Computed values

r²SCAN predicts that VTiSe3 (R-3, No. 148) has a C11 of 122 GPa, a C12 of 39.6 GPa, a C13 of 52.3 GPa, a C33 of 125 GPa, a C44 of 64.7 GPa and a C14 of -8.4 GPa. r2SCAN+rVV10 gives NpAc2N2Te2 (C2/m, No. 12) a C46 of 4.2 GPa. r²SCAN predicts that La2CuPtO6 (C2/m) has a C44 of 44.4 GPa, a C55 of 48.5 GPa, a C66 of 22.0 GPa, a C15 of -32.1 GPa, a C25 of -19.3 GPa and a C35 of -24.8 GPa. r²SCAN gives La4K5Si4O16F (I-4, No. 82) a C11 of 160 GPa, a C12 of 63.3 GPa, a C13 of 57.4 GPa, a C33 of 155 GPa, a C44 of 37.9 GPa and a C66 of 32.9 GPa. r²SCAN gives Eu3B2O6 (C2/c, No. 15) a C11 of 118 GPa, a C12 of 74.0 GPa, a C13 of 66.6 GPa, a C22 of 206 GPa, a C23 of 75.2 GPa and a C33 of 130 GPa. r2SCAN+U+rVV10 gives Ni3Cs8O8 (C2/m, No. 12) a C44 of 5.0 GPa, a C55 of 8.1 GPa, a C66 of 5.0 GPa, a C15 of 6.9 GPa, a C25 of -1.4 GPa and a C35 of 2.0 GPa. r2SCAN+U predicts that V4Mn3CaO12 (C2/m, No. 12) has a C44 of 99.3 GPa, a C55 of 100 GPa, a C66 of 109 GPa, a C15 of 5.8 GPa, a C25 of -14.1 GPa and a C35 of -16.8 GPa. r²SCAN gives CaK2P2O7 (P2_1/c, No. 14) a C46 of -5.4 GPa. r²SCAN predicts that MoVAs4 (Cm, No. 8) has a C44 of 114 GPa, a C55 of 98.3 GPa, a C66 of 89.6 GPa, a C15 of 5.4 GPa, a C25 of 6.4 GPa and a C35 of 1.0 GPa. r²SCAN predicts that Zr2ON2 (P1, No. 1) has a C45 of 5.2 GPa, a C46 of -0.1 GPa and a C56 of -0.5 GPa. r²SCAN gives MnMo4V5 (P4/mmm, No. 123) a C11 of 345 GPa, a C12 of 106 GPa, a C13 of 111 GPa, a C33 of 345 GPa, a C44 of 52.3 GPa and a C66 of 57.8 GPa. r2SCAN+rVV10 gives SnHg2SiAs4 (I-4, No. 82) a C11 of 90.4 GPa, a C12 of 49.4 GPa, a C13 of 52.1 GPa, a C33 of 83.9 GPa, a C44 of 39.4 GPa and a C66 of 37.9 GPa.